## MnAuSe4 (manganese gold selenide) (space group P2/m)
r2SCAN results
volume of the conventional unit cell: 139.6 Å³
number of formula units Z: 1

## Fe-Ga compound FeGa3 (space group P4_2/mnm)
PBE results
volume of the conventional unit cell (16 atoms): 257.9 Å³
volume per atom: 16.12 Å³

## Y-Rh-Sn compound YRh2Sn (space group P6_3/mmc)
PBEsol results
volume of the conventional unit cell (Z = 2): 151.1 Å³

## Ru2AsS (space group Pmm2)
PBEsol results
volume of the conventional unit cell (4 atoms): 60.64 Å³
volume per atom: 15.16 Å³

## SrCaAu2As2 (strontium calcium gold arsenide) (space group Pnnm)
r2SCAN+rVV10 results
volume of the conventional unit cell: 278.3 Å³
number of formula units Z: 2

## In3AlAs4 (indium aluminum arsenide) (space group Pmm2)
AM05 results
volume of the conventional unit cell: 215.2 Å³
number of formula units Z: 1

## Nb-Co compound Nb3Co (space group P4/mmm)
MACE-MPA-0 (machine-learned potential) results
volume of the conventional unit cell (Z = 1): 65.70 Å³

## MnCo4B2P (space group I4/mcm)
r2SCAN results
volume of the conventional unit cell: 304.0 Å³
number of atoms in the cell: 32

## Cd2AuNbF6 (cadmium gold niobium fluoride) (space group P-31m)
vdW-DF3-opt2 results
volume of the conventional unit cell: 155.9 Å³
number of atoms in the cell: 10

## Au2In3Sb2 (gold indium antimonide) (space group Fmm2)
PBEsol results
volume of the conventional unit cell (28 atoms): 639.5 Å³

## RbLa4As2Te3 (space group P6_3/mmc)
r2SCAN results
volume of the conventional unit cell (20 atoms): 695.6 Å³
volume per atom: 34.78 Å³

## KNaBeGeCl6 (space group R3)
r2SCAN results
volume of the conventional unit cell (hexagonal axes, Z = 3): 833.2 Å³